First-principles data

compound & symmetry & case & functional & remark & electronic heat capacity coefficient γ [mJ/(mol K²)] \\
\hline
SnPdTe$_3$Se & P3m1, #156 & - & PBEsol+DMFT & - & 5.496 \\
InCoS$_2$ & R-3m, #166 & - & PBEsol+DMFT & - & 4.300 \\
NbMoO$_5$ & Pmma, #51 & - & PBEsol+DMFT & - & 6.356 \\
VFe$_3$ & Pm-3n, #223 & - & PBEsol+DMFT & - & 81.84 \\
RhSn2 & I4/mcm & - & PBEsol+DMFT & - & 2.913 \\
Sc$_4$Ir$_3$RhPt$_4$Zn$_4$ & P-43m, #215 & - & PBEsol+DMFT & - & 9.89 \\
WFe2AuN & P4/mmm & - & PBEsol+DMFT & not the ground state & 44.040 \\
La$_5$CoAu$_2$ & Pbam, #55 & - & PBEsol+DMFT & - & 23.952 \\
HgMoNi2 & P4/mmm & - & PBEsol+DMFT & - & 8.620 \\
TiTa$_2$Si$_6$ & C222, #21 & - & PBEsol+DMFT & doubtful: differences from other cells or methods may come from unequal k-meshes, smearings or other settings & 4.959 \\
LuScTi4Co6 & I4/mmm & - & PBEsol+DMFT & - & 52.92 \\
Y$_2$NiPdAs$_2$ & Pmc2$_1$, #26 & +0.8% axial strain in the [010] direction & PBEsol+DMFT & - & 3.540 \\